Computed values

compound  method  valence offset (film less substrate) [eV]  conduction offset (film less substrate) [eV]
Mg2SiO4 (101)/SrHfO3 (010) heterojunction  r²SCAN+rVV10 with HSE06 band edges  -0.122  0.917
RbIO3 (11-20)/Si (110) heterojunction, coincidence cell 2  r²SCAN+rVV10 with HSE06 band edges  -2.21  0.266